First-principles data

When triclinic titanium vanadium sulfide (Ti5VS10) (space group P-1) is calculated with r2SCAN, the elastic constant C24 is 10.5 GPa, the elastic constant C25 is -2.7 GPa, the elastic constant C26 is -2.0 GPa, the elastic constant C34 is 16.1 GPa, the elastic constant C35 is 6.8 GPa and the elastic constant C36 is -1.7 GPa.

When monoclinic lanthanum iron carbide (La3Fe2C6) (space group P21/m) is calculated with r2SCAN, the elastic constant C46 is -7.3 GPa.

We ran r2SCAN on rhombohedral magnesium gallium sulfide (Mg3Ga2S6) (space group R3) and found that its elastic constant C15 is 0.4 GPa.

We ran r2SCAN+rVV10 on Sb4Te3 (space group R-3m) and found that its elastic constant C11 is 82.8 GPa, its elastic constant C12 is 23.4 GPa, its elastic constant C13 is 22.4 GPa, its elastic constant C33 is 34.2 GPa, its elastic constant C44 is 27.9 GPa and its elastic constant C14 is -14.9 GPa.